Simulation summary

r2SCAN0 predicts that Cu2CeSi2 (I4/mmm) has a cell volume (Z = 2) of 166.3 Å³.

PBE gives ZnAuCa2Ge2 (Pmc2_1) a cell volume V of 270.2 Å³ and a number of formula units Z of 2.